crystal & symmetry & functional & remark & result \\
\hline
Ge$_{2}$Ni$_{2}$Y & I4/mmm & GGA-PBE & - & cell volume (10 atoms) 162.8 Å³ \\
IrPdO4 & Cmmm & r²SCAN & - & cell volume 129.1 Å³; number of formula units Z 2 \\
MoSe$_{4}$W & P$\bar{6}$m2 & GFN1-xTB (tight binding) & doubtful: it relaxed to a cell whose proportions differ from the given one's by over 8% & cell volume 116.1 Å³; number of formula units Z 1 \\
AlMg$_{2}$Sc$_{6}$ & P$\bar{3}$m1 & r²SCAN & - & cell volume 205.2 Å³; number of atoms in the cell 9 \\
GeC & P-6m2 & CHGNet 0.3.0 (machine-learned potential) & - & cell volume (Z = 4) 101.0 Å³ \\
Cd2MgSeTe2 & P3m1 & PET-OMAD-S (machine-learned potential) & - & cell volume 190.2 Å³; number of atoms in the cell 6; volume per atom 31.70 Å³ \\
Ga$_{2}$InP$_{3}$ & P3m1 & PBEsol+D3(BJ) & - & cell volume (6 atoms) 129.5 Å³; volume per atom 21.58 Å³ \\
WC-type CMo & - & DFT-LDA & - & cell volume (2 atoms) 20.09 Å³ \\
AlB$_{3}$N$_{4}$ & Imm2 & r2SCAN+D3(BJ) & - & cell volume 165.5 Å³; number of formula units Z 2 \\
orthorhombic MgN$_{2}$Si & Pna2$_{1}$ & PET-MAD-S 1.6 (machine-learned potential) & - & cell volume (Z = 4) 169.8 Å³ \\
GeIn$_{5}$S$_{3}$Se & Cm & GGA-PBEsol & - & cell volume 445.8 Å³; number of atoms in the cell 20 \\
Al$_{4}$Co$_{3}$Pt & Im$\bar{3}$m & MS-B86bl & - & cell volume (16 atoms) 198.2 Å³; volume per atom 12.39 Å³ \\